DFT results

According to r2SCAN+rVV10, cubic ScPt₃ (100)/tetragonal Ca₄As₂O (001) (remark: this method failed a lab check: work of separation) has an interface separation energy of 1.88 J/m².
According to r2SCAN+rVV10, orthorhombic PtSi (101)/cubic PbS (111) (remark: this method failed a lab check: work of separation) has an interface separation energy of 0.74 J/m².
At the r2SCAN+rVV10 level, cubic TiIr₃ (100)/cubic Mg₃NF₃ (100) (remark: this method failed a lab check: work of separation) shows an interface separation energy of 1.48 J/m².
According to r2SCAN+rVV10, A15 Nb₃Te (100)/chalcopyrite MgGeP₂ (001) (remark: this method failed a lab check: work of separation) has an interface separation energy of 3.04 J/m².